[SevenNet-0 (machine-learned potential)] CoPt4Ni3Si4 (No. 6): unit cell volume (Z = 1) = 155.1 Å³
[r2SCAN meta-GGA] CaHf7S12 (No. 5): cell volume (Z = 2) = 819.2 Å³
[r2SCAN meta-GGA] Ba2Sc2O4(CO3) (P-3m1): unit cell volume = 354.5 Å³, number of atoms in the cell = 24, volume per atom = 14.77 Å³
[r2SCAN meta-GGA] Ti2TaVGe2 (No. 71): volume of the conventional unit cell = 190.6 Å³, number of atoms in the cell = 12, volume per atom = 15.88 Å³
[r2SCAN meta-GGA] LiSn (No. 139): volume of the conventional unit cell (Z = 8) = 324.2 Å³, volume per atom = 20.26 Å³
[HSE06 hybrid DFT] BaMgPd2Al2 (No. 164): unit cell volume (6 atoms) = 134.1 Å³
[DFT (PBEsol)] MoNiAl2 (No. 123): volume of the unit cell = 53.59 Å³, number of formula units Z = 1
[revPBE] CaBi2 (No. 63): unit cell volume (Z = 4) = 388.7 Å³